| Formula | Symmetry | Method | Result |
|---|---|---|---|
| Ba<sub>2</sub>Br<sub>2</sub>FH | P-4m2, no. 115 | hybrid DFT (HSE06) | lattice parameter a 4.535 Å; length of lattice vector c 7.453 Å; mass per unit volume 4.922 g/cc; nearest-neighbor distance averaged over all atoms 2.921 Å |
| P<sub>3</sub>Ru | P-1, no. 2 | DFT (r2SCAN) | highest polar LO phonon frequency 508 cm^-1 |